DFT results

Within MACE-MPA-0 (machine-learned potential), Li3Ag3PAs in P3m1 is found to have a unit cell volume (8 atoms) of 137.7 Å³.